| crystal | space group | functional | result |
|---|---|---|---|
| rock-salt potassium chloride | Fm-3m | PBE+D3 | unit cell volume 259.6 Å³; number of atoms in the cell 8 |
| Ba₃Mn₂O₈ (barium manganate(V)) | R-3m | r2SCAN | unit cell volume (hexagonal axes) 607.2 Å³; number of atoms in the cell 39 |
| ZrCoBi | F-43m | r2SCAN+rVV10 | unit cell volume (Z = 4) 234.0 Å³ |
| SrAg₅ | P6/mmm | r2SCAN | unit cell volume (6 atoms) 129.8 Å³ |
| D022 TaNi₃ | I4/mmm | PBE | unit cell volume 99.12 Å³; number of atoms in the cell 8; volume per atom 12.39 Å³ |
| ordered In₀.₇₅Ga₀.₂₅As₀.₅Sb₀.₅ | R3m | LDA | unit cell volume (hexagonal axes, 24 atoms) 705.4 Å³ |
| Li4AgFeCl8 | C2/m | r2SCAN+U | unit cell volume (28 atoms) 546.0 Å³ |
| Lu₂YPt | Pnma | BEEF-vdW | unit cell volume 424.5 Å³; number of atoms in the cell 16 |
| Zr₃Mo₂ | R-3m | SevenNet-0 (machine-learned potential) | unit cell volume (hexagonal axes, Z = 3) 294.8 Å³ |
| Hf2Nb2Se3STe4 | P1 | r2SCAN+D3(BJ) | unit cell volume 310.0 Å³; number of atoms in the cell 12; volume per atom 25.83 Å³ |
| Na₃La₂Th | P-3m1 | BEEF-vdW | unit cell volume (6 atoms) 217.2 Å³ |
| Ir₂B₃ | C2/m | r2SCAN | unit cell volume (Z = 4) 201.6 Å³ |
| MoCd₆ | Fm-3m | PET-OMat-S (machine-learned potential) | unit cell volume 619.2 Å³; number of formula units Z 4; volume per atom 22.12 Å³ |
| K5CuAs2 | R-3m | HSE06 | unit cell volume (hexagonal axes) 753.6 Å³; number of atoms in the cell 24 |
| Fe₃IrCd | Cmcm | r2SCAN | unit cell volume (Z = 16) 1175 Å³ |
| ZnGeN2 | P21/c | PBEsol | unit cell volume 191.0 Å³; number of atoms in the cell 16 |